Calculated properties

Ba2ZrTiN4 (space group P4mm), electrons; HSE06+SOC; Seebeck coefficient S at T = 600 K and doping concentration 1e+18 cm⁻³ -524 uV/K; Seebeck coefficient S at T = 600 K and doping concentration 1e+19 cm⁻³ -326 uV/K; Seebeck coefficient S at T = 600 K and doping concentration 1e+20 cm⁻³ -132 uV/K
monoclinic Ag3 Cl8 Pb1 (space group Cm, No. 8); HSE06; max abs(m) in Ag atomic spheres 0.36 μB; max abs(m) in Cl atomic spheres 0.29 μB
orthorhombic Eu1 O4 P1 Rb1 (space group Pnma, No. 62); r2SCAN; d ln μ/d ln V of the magnetic moment μ 0.01; incompressibility K 62.0 GPa
YCu4Au8 (space group I4/mmm); r2SCAN; d_NN(Cu–Cu) 2.62 Å; distance between the nearest copper and gold atoms 2.64 Å; distance between the nearest yttrium and gold atoms 3.05 Å